Calculated properties

1. Tb7NiI12 (R-3): DFT-r2SCAN (remark: 4f moments left out; the magnetic order is undecided) total spin moment 0.00 μB/formula unit
2. NiCoMn2 (Pmmm): DFT-PBE total magnetic moment 0.03 μB per formula unit
3. Fe2BiInO6 (R3): DFT-PBE total magnetic moment 0.00 μB per formula unit
4. SbTe3 (R-3m): r2SCAN+rVV10 net magnetic moment 0.00 μB per formula unit
5. B3PO3 (R3): DFT-r2SCAN magnetic moment 0.00 μB/formula unit
6. Al3InS6 (R3m): HSE06+D3 total magnetic moment 0.00 μB per formula unit
7. Sb3Te2Se (P-3m1): vdW-DF-cx net magnetic moment per formula unit 0.00 μB
8. MgBaO2 (Cmcm): DFT-r2SCAN total spin moment per formula unit 0.00 μB
9. MnUO4 (manganese uranate) (Cmmm): DFT-HSE06 (remark: the magnetic order is undecided) net moment 5.00 μB/formula unit
10. SmAs2O4Br (P4/mmm): DFT-PBEsol (remark: another spin order may be lower) total spin moment 4.98 μB per formula unit
11. NbCrBa2SO5 (I4mm): DFT-PBEsol (remark: not the ground state) total magnetic moment 3.0 μB per formula unit
12. CoO (P42/mmc): revPBE (remark: other calculations of this phase find no net moment) net moment 0.54 μB per formula unit
13. MnCr3V (Cmmm): DFT-r2SCAN total magnetic moment 0.09 μB per formula unit
14. PtYEu (Pnma): PBE+U (remark: another spin order may be lower) total spin moment 7.56 μB per formula unit
15. V3O4F (Cc): r2SCAN+U net moment per formula unit 0.00 μB
16. SnMoTi (Cmcm): DFT-r2SCAN (remark: the magnetic order is undecided) net magnetic moment per formula unit 0.22 μB
17. MgRhSeCl3 (P21/m): r2SCAN+rVV10 magnetic moment per formula unit 0.00 μB
18. Li2MnCrF7 (Imma): DFT-r2SCAN (remark: another spin order may be lower) total magnetic moment 8.00 μB/formula unit
19. Sr5Fe5O14 (C2/m): DFT-r2SCAN net magnetic moment 0.00 μB per formula unit
20. NaK3Se2 (P21/m): r2SCAN+rVV10 total spin moment 0.00 μB per formula unit
21. KIrS2 (R-3m): DFT-r2SCAN net magnetic moment 0.00 μB per formula unit
22. Al3Pt9Sm2 (C2/c): DFT-r2SCAN (remark: 4f moments left out) magnetic moment per formula unit 0.00 μB
23. Cr2SeS2 (C2/c): DFT-r2SCAN (remark: the magnetic order is undecided) net magnetic moment 1.5 μB/formula unit
24. Pb3Fe2Mn (Cmmm): TM (remark: another spin order may be lower) net magnetic moment per formula unit 8.74 μB
25. TiPd4Ni3Ge4 (P-42m): HISS (remark: another spin order may be lower) magnetic moment 2.86 μB/formula unit
26. AlGa6Zn2Ni9 (P6/mmm): DFT-r2SCAN magnetic moment per formula unit 0.00 μB
27. IO2F (C2): DFT-r2SCAN total magnetic moment per formula unit 0.00 μB
28. CaTl2Na3O6 (C2/m): DFT-r2SCAN net magnetic moment 1.00 μB/formula unit
29. Sr2Ga2O5 (Ima2): DFT-r2SCAN net moment 0.00 μB/formula unit
30. TiLuSi (P4/nmm): DFT-r2SCAN total spin moment 0.50 μB/formula unit
31. La2GdO3 (P-3m1): DFT-HSE06 (remark: other calculations of this phase find no net moment) magnetic moment 7.04 μB per formula unit
32. Hf9Mo4Fe (P63/mmc): DFT-r2SCAN total magnetic moment 1.11 μB/formula unit